DFT results

We ran optPBE-vdW on intermetallic Cu8Co (space group I4/mmm, no. 139) and found that its conventional cell volume (Z = 2) is 216.7 Å³.
We ran DFT (PBEsol) on In4GeSb2S (space group I-42m) and found that its conventional cell volume (16 atoms) is 496.1 Å³.
When ZnTiO3 (space group R32) is calculated with rigid-ion Morse (force field), the conventional cell volume (hexagonal axes, 30 atoms) is 308.3 Å³ and the volume per atom is 10.28 Å³.
When intermetallic Mg2Sc2Cu (space group I4/mmm, no. 139) is calculated with HSE06 hybrid DFT, the conventional cell volume is 209.4 Å³ and the number of formula units Z is 2.
When Mg2HfPd3 (space group Cmmm) is calculated with r2SCAN meta-GGA, the conventional cell volume is 201.4 Å³, the number of formula units Z is 2 and the volume per atom is 16.78 Å³.
When intermetallic BaCo2Ga4 (space group Cmmm, no. 65) is calculated with r2SCAN meta-GGA, the conventional cell volume is 282.9 Å³ and the number of formula units Z is 2.
When intermetallic AlVPd2 (space group P4/mmm, no. 123) is calculated with PET-OMAD-S (machine-learned potential), the conventional cell volume is 55.34 Å³, the number of formula units Z is 1 and the volume per atom is 13.84 Å³.
When TmAgGeTe3 (space group P3m1) is calculated with r2SCAN+rVV10, the conventional cell volume (6 atoms) is 166.7 Å³.
We ran DFT (PBEsol) on B2Al2NP3 (space group C2, no. 5) and found that its conventional cell volume (16 atoms) is 211.0 Å³ and its volume per atom is 13.19 Å³.
We ran DFT (PBEsol) on the aluminum tantalum oxide AlTaO4 (space group I-4m2, no. 119) and found that its conventional cell volume (Z = 2) is 137.7 Å³ and its volume per atom is 11.48 Å³.
We ran HSE06 hybrid DFT on CsPdO6Br (space group P312, no. 149) and found that its conventional cell volume (Z = 1) is 146.9 Å³.
We ran r2SCAN meta-GGA on Co3Zn2Ga (space group P-3m1) and found that its conventional cell volume (6 atoms) is 68.63 Å³ and its volume per atom is 11.44 Å³.